Simulation summary

Within r2SCAN+U, Sr2CoPoO6 (P21/c) is found to have a Co 3d PDOS per atom integrated over occupied states of 7.1, a band center ε_3d − E_VBM of occupied Co states of -2.74 eV, a Po 6p PDOS per atom integrated over occupied states of 1.3, a band center ε_6p − E_VBM of occupied Po states of -5.34 eV, an O 2p PDOS per atom integrated over occupied states of 5.1 and a band center ε_2p − E_VBM of occupied O states of -2.50 eV.
amorphous Al0.6Ta0.4O1.9 on Si was studied in r2SCAN meta-GGA (remark: a learned potential made the glass; this method failed its lab check), where its insulator density equals 4.990 g cm⁻³ and its optical dielectric constant of the insulator equals 3.123.
Within r2SCAN meta-GGA, CuCaBaO₃ (C2/m, No. 12) (temperature: 600 K) is found to have a lattice thermal conductivity κL of 2.2 W/m·K, an isotope-pure lattice thermal conductivity (LTC) of 2.2 W/m·K, a lattice contribution to the thermal conductivity with 100 nm grains of 1.9 W/m·K, a lattice thermal diffusivity αL of 0.82 mm²/s, a constant-volume heat capacity of 2.73 MJ/(m³ K) and a heat-capacity-weighted anharmonic linewidth (% of frequency) of 6.3.
Al₂GaN₃ (P4/nmm, No. 129) (+1.2% (110) biaxial strain) was studied in r2SCAN meta-GGA, where its strain energy equals 3.276 meV atom⁻¹ and its mean in-plane stress σ∥ (positive = tensile) equals 5.029 GPa.